{"formula": "Ca8As5P", "sg": "I-4", "xc": "r²SCAN+rVV10", "E above hull [meV/atom]": 50, "cohesive energy (E_coh) [eV/atom]": 3.94, "density of states at the Fermi level [per eV per atom]": 0.75, "band value of the electronic specific heat coefficient [mJ/(mol K²)]": 24.6, "ρ [g cm⁻³]": 3.48}
{"formula": "NbNi4In", "sg": "Cmcm", "xc": "DFT-r2SCAN", "E above hull [meV/atom]": 56, "cohesive energy (E_coh) [eV/atom]": 4.78, "density of states at the Fermi level [per eV per atom]": 0.28, "band value of the electronic specific heat coefficient [mJ/(mol K²)]": 3.90, "ρ [g cm⁻³]": 9.00}
{"formula": "CaFe4Sn6", "sg": "Fmm2", "xc": "DFT-r2SCAN", "E above hull [meV/atom]": 156, "cohesive energy (E_coh) [eV/atom]": 3.66, "density of states at the Fermi level [per eV per atom]": 0.51, "band value of the electronic specific heat coefficient [mJ/(mol K²)]": 13.3, "ρ [g cm⁻³]": 7.21, "E_form (SOC) [eV/atom]": 0.008}
{"formula": "IrMoTaTi", "sg": "F-43m, #216", "xc": "DFT-r2SCAN", "E above hull [meV/atom]": 0.0, "cohesive energy (E_coh) [eV/atom]": 7.00, "density of states at the Fermi level [per eV per atom]": 0.25, "band value of the electronic specific heat coefficient [mJ/(mol K²)]": 2.36, "ρ [g cm⁻³]": 13.7, "E_form (SOC) [eV/atom]": -0.658}
{"formula": "CPu3Sb", "sg": "Pm-3m, #221", "xc": "DFT-r2SCAN", "E above hull [meV/atom]": 0.0, "cohesive energy (E_coh) [eV/atom]": 4.62, "density of states at the Fermi level [per eV per atom]": 1.94, "band value of the electronic specific heat coefficient [mJ/(mol K²)]": 22.85, "ρ [g cm⁻³]": 12.05, "E_form (SOC) [eV/atom]": -0.630}
{"formula": "Sc2Ga8Al", "sg": "P4/mmm", "xc": "DFT-r2SCAN", "E above hull [meV/atom]": 62, "cohesive energy (E_coh) [eV/atom]": 3.43, "density of states at the Fermi level [per eV per atom]": 0.29, "band value of the electronic specific heat coefficient [mJ/(mol K²)]": 7.6, "ρ [g cm⁻³]": 5.80}
{"formula": "Ca2Bi3", "sg": "Pnna", "xc": "r²SCAN+rVV10", "E above hull [meV/atom]": 8, "cohesive energy (E_coh) [eV/atom]": 3.17, "density of states at the Fermi level [per eV per atom]": 0.25, "band value of the electronic specific heat coefficient [mJ/(mol K²)]": 2.90, "ρ [g cm⁻³]": 7.37, "E_form (SOC) [eV/atom]": -0.732}
{"formula": "Ag3La4Sn", "sg": "I4/mmm, #139", "xc": "DFT-r2SCAN", "E above hull [meV/atom]": 47, "cohesive energy (E_coh) [eV/atom]": 3.87, "density of states at the Fermi level [per eV per atom]": 0.88, "band value of the electronic specific heat coefficient [mJ/(mol K²)]": 16.48, "ρ [g cm⁻³]": 7.21, "E_form (SOC) [eV/atom]": -0.420}
{"formula": "IrNi3", "sg": "C2/m, #12", "xc": "DFT-r2SCAN", "E above hull [meV/atom]": 20, "cohesive energy (E_coh) [eV/atom]": 5.26, "density of states at the Fermi level [per eV per atom]": 1.02, "band value of the electronic specific heat coefficient [mJ/(mol K²)]": 9.60, "ρ [g cm⁻³]": 13.12, "E_form (SOC) [eV/atom]": 0.001}
{"formula": "Al12Au7Y2", "sg": "P-3, #147", "xc": "DFT-r2SCAN", "E above hull [meV/atom]": 62, "cohesive energy (E_coh) [eV/atom]": 4.14, "density of states at the Fermi level [per eV per atom]": 0.30, "band value of the electronic specific heat coefficient [mJ/(mol K²)]": 14.7, "ρ [g cm⁻³]": 8.19, "E_form (SOC) [eV/atom]": -0.594}
{"formula": "LaCe3Pr2N6", "sg": "C2/m", "xc": "DFT-r2SCAN", "E above hull [meV/atom]": 0.0, "density of states at the Fermi level [per eV per atom]": 0.53, "band value of the electronic specific heat coefficient [mJ/(mol K²)]": 15.1, "ρ [g cm⁻³]": 7.52, "net magnetisation (Pr-4f moments not included) [μB per formula unit]": 0.00}
{"formula": "Ir4InSn6", "sg": "I-42m", "xc": "DFT-r2SCAN", "E above hull [meV/atom]": 80, "cohesive energy (E_coh) [eV/atom]": 4.81, "density of states at the Fermi level [per eV per atom]": 0.28, "band value of the electronic specific heat coefficient [mJ/(mol K²)]": 7.3, "ρ [g cm⁻³]": 11.27, "E_form (SOC) [eV/atom]": -0.200}
{"formula": "La2PbSe", "sg": "I41/amd", "xc": "r²SCAN+rVV10", "E above hull [meV/atom]": 2, "cohesive energy (E_coh) [eV/atom]": 5.11, "density of states at the Fermi level [per eV per atom]": 0.21, "band value of the electronic specific heat coefficient [mJ/(mol K²)]": 2.00, "ρ [g cm⁻³]": 7.25, "E_form (SOC) [eV/atom]": -1.580}
{"formula": "As2PtY2", "sg": "P63mc, #186", "xc": "DFT-r2SCAN", "E above hull [meV/atom]": 32, "cohesive energy (E_coh) [eV/atom]": 5.45, "density of states at the Fermi level [per eV per atom]": 0.14, "band value of the electronic specific heat coefficient [mJ/(mol K²)]": 1.70, "ρ [g cm⁻³]": 7.82, "E_form (SOC) [eV/atom]": -1.511}
{"formula": "OScTi", "sg": "P4/nmm, #129", "xc": "DFT-r2SCAN", "E above hull [meV/atom]": 29, "cohesive energy (E_coh) [eV/atom]": 5.97, "density of states at the Fermi level [per eV per atom]": 0.61, "band value of the electronic specific heat coefficient [mJ/(mol K²)]": 4.32, "ρ [g cm⁻³]": 4.51}
{"formula": "CO5Sc5", "sg": "C2/m, #12", "xc": "DFT-r2SCAN", "E above hull [meV/atom]": 57, "cohesive energy (E_coh) [eV/atom]": 6.91, "density of states at the Fermi level [per eV per atom]": 0.18, "band value of the electronic specific heat coefficient [mJ/(mol K²)]": 4.6, "ρ [g cm⁻³]": 4.01}
{"formula": "InLa12Sn3", "sg": "P4/mmm, #123", "xc": "DFT-r2SCAN", "E above hull [meV/atom]": 0.0, "cohesive energy (E_coh) [eV/atom]": 4.22, "density of states at the Fermi level [per eV per atom]": 1.16, "band value of the electronic specific heat coefficient [mJ/(mol K²)]": 43.7, "ρ [g cm⁻³]": 6.86, "E_form (SOC) [eV/atom]": -0.514}
{"formula": "Pd6AgAu5", "sg": "P2/m", "xc": "DFT-r2SCAN", "E above hull [meV/atom]": 12, "cohesive energy (E_coh) [eV/atom]": 3.81, "density of states at the Fermi level [per eV per atom]": 0.48, "band value of the electronic specific heat coefficient [mJ/(mol K²)]": 13.4, "ρ [g cm⁻³]": 14.86, "E_form (SOC) [eV/atom]": -0.105}
{"formula": "NiCu2Au2", "sg": "C2/m", "xc": "DFT-r2SCAN", "E above hull [meV/atom]": 75, "cohesive energy (E_coh) [eV/atom]": 3.83, "density of states at the Fermi level [per eV per atom]": 0.44, "band value of the electronic specific heat coefficient [mJ/(mol K²)]": 5.15, "ρ [g cm⁻³]": 14.01, "E_form (SOC) [eV/atom]": 0.014}
{"formula": "AgB2KPt6", "sg": "P6/mmm, #191", "xc": "DFT-r2SCAN", "E above hull [meV/atom]": 16, "cohesive energy (E_coh) [eV/atom]": 5.32, "density of states at the Fermi level [per eV per atom]": 0.32, "band value of the electronic specific heat coefficient [mJ/(mol K²)]": 7.6, "ρ [g cm⁻³]": 14.7, "E_form (SOC) [eV/atom]": -0.267}
{"formula": "Sr7CaMnFe7O24", "sg": "R3m", "xc": "r²SCAN+U", "E above hull [meV/atom]": 13, "density of states at the Fermi level [per eV per atom]": 0.12, "band value of the electronic specific heat coefficient [mJ/(mol K²)]": 11.2, "ρ [g cm⁻³]": 5.45}
{"formula": "Pd6ScY", "sg": "P4/mmm, #123", "xc": "DFT-r2SCAN", "E above hull [meV/atom]": 4, "cohesive energy (E_coh) [eV/atom]": 4.96, "density of states at the Fermi level [per eV per atom]": 0.47, "band value of the electronic specific heat coefficient [mJ/(mol K²)]": 8.88, "ρ [g cm⁻³]": 9.76}
{"formula": "GaMnNi3", "sg": "C2/c, #15", "xc": "DFT-r2SCAN", "E above hull [meV/atom]": 51, "cohesive energy (E_coh) [eV/atom]": 4.28, "density of states at the Fermi level [per eV per atom]": 0.53, "band value of the electronic specific heat coefficient [mJ/(mol K²)]": 6.20, "ρ [g cm⁻³]": 8.61}
{"formula": "Ni4Sc2Zr3", "sg": "P21/c, #14", "xc": "DFT-r2SCAN", "E above hull [meV/atom]": 80, "cohesive energy (E_coh) [eV/atom]": 5.20, "density of states at the Fermi level [per eV per atom]": 0.81, "band value of the electronic specific heat coefficient [mJ/(mol K²)]": 17.19, "ρ [g cm⁻³]": 6.31}
{"formula": "MgNb4Rh5", "sg": "P4/mmm, #123", "xc": "DFT-r2SCAN", "E above hull [meV/atom]": 34, "cohesive energy (E_coh) [eV/atom]": 5.93, "density of states at the Fermi level [per eV per atom]": 0.79, "band value of the electronic specific heat coefficient [mJ/(mol K²)]": 18.7, "ρ [g cm⁻³]": 9.76}
{"formula": "CuLa3Si2", "sg": "Pnma, #62", "xc": "DFT-r2SCAN", "E above hull [meV/atom]": 6, "cohesive energy (E_coh) [eV/atom]": 4.81, "density of states at the Fermi level [per eV per atom]": 0.48, "band value of the electronic specific heat coefficient [mJ/(mol K²)]": 6.78, "ρ [g cm⁻³]": 5.63}
{"formula": "HoRhZn", "sg": "Pnma, #62", "xc": "DFT-r2SCAN", "E above hull [meV/atom]": 0.0, "density of states at the Fermi level [per eV per atom]": 0.44, "band value of the electronic specific heat coefficient [mJ/(mol K²)]": 3.09, "ρ [g cm⁻³]": 10.09}
{"formula": "Ge6IrY2", "sg": "Cmce, #64", "xc": "DFT-r2SCAN", "E above hull [meV/atom]": 0.0, "cohesive energy (E_coh) [eV/atom]": 4.93, "density of states at the Fermi level [per eV per atom]": 0.21, "band value of the electronic specific heat coefficient [mJ/(mol K²)]": 4.41, "ρ [g cm⁻³]": 7.51, "E_form (SOC) [eV/atom]": -0.630}
{"formula": "Bi4In6Sn", "sg": "P-6m2, #187", "xc": "r²SCAN+rVV10", "E above hull [meV/atom]": 139, "cohesive energy (E_coh) [eV/atom]": 2.57, "density of states at the Fermi level [per eV per atom]": 0.44, "band value of the electronic specific heat coefficient [mJ/(mol K²)]": 11.3, "ρ [g cm⁻³]": 8.46, "E_form (SOC) [eV/atom]": 0.100}
{"formula": "titanium aluminum carbide 312 MAX phase (Ti3AlC2)", "xc": "DFT-r2SCAN", "E above hull [meV/atom]": 0.0, "cohesive energy (E_coh) [eV/atom]": 6.36, "density of states at the Fermi level [per eV per atom]": 0.28, "band value of the electronic specific heat coefficient [mJ/(mol K²)]": 3.96, "ρ [g cm⁻³]": 4.25, "observed": "Sommerfeld coefficient = 4.5 mJ/(mol K²) (MAX phase, low-temperature heat capacity), density = 4.2 g/cm³ (312 MAX phase)"}
{"formula": "GaRu3W2", "sg": "P4/mmm, #123", "xc": "DFT-r2SCAN", "E above hull [meV/atom]": 74, "cohesive energy (E_coh) [eV/atom]": 6.37, "density of states at the Fermi level [per eV per atom]": 0.73, "band value of the electronic specific heat coefficient [mJ/(mol K²)]": 10.38, "ρ [g cm⁻³]": 14.32, "E_form (SOC) [eV/atom]": -0.087}
{"formula": "CrNbTi", "sg": "Imma, #74", "xc": "DFT-r2SCAN", "E above hull [meV/atom]": 204, "cohesive energy (E_coh) [eV/atom]": 4.66, "density of states at the Fermi level [per eV per atom]": 0.98, "band value of the electronic specific heat coefficient [mJ/(mol K²)]": 6.90, "ρ [g cm⁻³]": 6.49}